DFT results

[r2SCAN] AuPtTeO6 (C2/c): bulk/shear modulus ratio = 2.83, longitudinal speed of sound = 4.42 km/s, shear wave velocity = 2.17 km/s, Debye sound velocity vD = 2.43 km/s, ΘD = 310 K, glass limit of κ_lat = 0.89 W m⁻¹ K⁻¹
[r2SCAN] Sr3SeO6 (R-3): calculated energy gap = 3.6 eV
[SevenNet-0 (machine-learned potential)] Al2PtHf6 (P-62m): lowest optical phonon frequency at Γ (imaginary shown as negative) = 48.69 cm⁻¹
[r2SCAN+U with spin–orbit coupling] O1-NiO2 (P-3m1) (remark: The undoped crystal's own electrons and holes change the coefficient by 10 μV/K or more up to 10¹⁸ per cm³ at 900 K, and the second set's often at heavier doping and lower temperature too. Those values hang on the gap, and on giving electrons and holes the same relaxation time. HSE06 gives these bands a gap of 2.48 eV): S (undoped, τ ∝ 1/DOS, 900 K) = -691 uV/K
[PBEsol+DMFT] MnK2I5 (I4mm), neutral V_K, 32-atom host supercell: largest local d moment surviving at long times in the paramagnet = 4.284 μ_B, max. instantaneous d moment = 4.374 μ_B
[r2SCAN] LiSeF5 (Cc): convex hull distance ΔE_hull = 14 meV per atom, E_coh per atom = 3.39 eV per atom, calculated density = 3.06 g/cm^3
[HSE06] (010)-oriented C8H12MnN10O2 surface (Cc), outermost layer H, subsurface H, 2 H, C2N (out of C2ON3), N, H, C, CN, H, ON2 (out of C2ON3) and H, from the bulk band edges: E_vac − E_CBM = 1.2 eV
[r2SCAN] Be2MgAs2 (P-3m1): volume per atom = 16 Å³/atom
[r2SCAN] RhYSr2O6 (P21/c): Vzz(Rh) = -2.16 ×10²¹ V/m², electric field gradient asymmetry η at the rhodium nucleus = 0.76
[LDA] Y6P3TeS2 (C2/m): calculated energy gap = 0.0 eV
[r2SCAN+rVV10] amorphous Hf72Al28 oxide (remark: a learned potential made the glass): mass density (ρ) = 8.18 g/cm^3
[r2SCAN] RuTiO4 (Cmmm): shear modulus of elasticity = 110 GPa, Young's modulus of elasticity = 288 GPa, transverse contraction ratio = 0.31, calculated density = 5.59 g/cm^3, inverse volume compressibility = 249 GPa, elastic anisotropy index Aᵁ = 1.9
[r2SCAN+rVV10] SbTeAt (C2/m): me* along b = 0.15 mₑ, electron effective mass at 9° from the normal to the ab plane = 0.18 mₑ, effective mass of electrons at an angle of 9° to the crystallographic a axis = 1.0 mₑ
[r2SCAN+SOC] stannite HgCu2GeS4, sheared by +2.25% between the [001] and [110] axes: E_strained − E_unstrained = 1.233 meV per atom, τ = 0.886 GPa
[PBEsol] LiYAuGa (F-43m): volume per atom = 19 Å³/atom
[r2SCAN shifted to the HSE06 gap] Cs2GeF4 (P21/m): refractive index (589 nm, 13° from c) = 1.45, refractive index at 589 nm for light polarized along b = 1.47, refractive index at 589 nm in a direction 32° from the a axis = 1.47